Calculated properties

Q: What does r2SCAN+rVV10 give for the (100) face of BiIn2S4 [P4/nnc] (top layer 2 S, then BiIn2, from the bulk band edges)?
A: The surface ionization energy is 6.51 eV.

Q: What does r2SCAN+U give for the (001) surface of LiMn2O4 [C2/m] (ending in half a plane of Mn over Li, from the bulk band edges)?
A: The surface ionization energy is 3.82 eV.

Q: What does HSE06 give for the (110) surface of Y2AuP2O [C2/m] (11.5 Å film)?
A: The surface ionization energy is 3.56 eV.

Task: estimate the r2SCAN result for the (110) face of Na2LiGaAs2 [Cmce] (top layer Na, then As and Li, from the bulk band edges).
Answer: surface ionization energy 4.10 eV

Task: estimate the r2SCAN result for the (10-14) face of silver bismuth disulfide [R-3m] (top layer AgBiS2, then AgBiS2, from the bulk band edges).
Answer: surface ionization energy 4.48 eV

Task: estimate the r2SCAN+D3(BJ)-ATM result for a sheet of At [Cmce] (4 layers).
Answer: surface ionization energy 5.82 eV

Task: estimate the HSE06 result for the (0001) face of Sr6GaN5 [P63/mcm] (top layer half a plane of Sr, then 2 N, from the bulk band edges) (remark: The ionisation energy lies outside the usual range, so it may be wrong).
Answer: surface ionization energy 2.34 eV

Task: estimate the r2SCAN result for the (0001) face of Rb2PbCr2O8 [R-3m] (top layer Rb, then 3 O, from the bulk band edges).
Answer: surface ionization energy 4.57 eV

Task: estimate the HSE12s result for the (100) surface of ZnSb2 [P43212] (8.9 Å film).
Answer: surface ionization energy 5.26 eV

Task: estimate the r2SCAN+U result for the (10-1) face of ZnNi9O10 [P-1] (top layer 2 O (out of Ni2O2), then 2 Ni (out of Ni2O2), Ni2O2 and ZnNiO2, from the bulk band edges).
Answer: surface ionization energy 7.07 eV

Task: estimate the HSE06 result for the (101) face of YCuOSe [P4/nmm] (top layer Y, then CuO, from the bulk band edges).
Answer: surface ionization energy 3.69 eV

Task: estimate the HSE06 result for the (001) face of PbZr3O7 [P21/m] (top layer O, then O and Zr, from the bulk band edges).
Answer: surface ionization energy 6.02 eV

Task: estimate the r2SCAN+rVV10 result for the (110) face of CsRb2AuPb2Sn2 [Pmmn].
Answer: surface ionization energy 2.40 eV

Task: estimate the r2SCAN result for the (100) surface of CaGa2O4 [Pna21] (ending in 3 O over CaO, from the bulk band edges).
Answer: surface ionization energy 6.73 eV

Task: estimate the HSE06+D3 result for a sheet of TiS2I2 [P-1] (layer count 1).
Answer: surface ionization energy 6.38 eV

Task: estimate the HSE06 result for the (0001) surface of Fe2BP3O12 [P63/m] (ending in Fe over 3 O, from the bulk band edges).
Answer: surface ionization energy 6.99 eV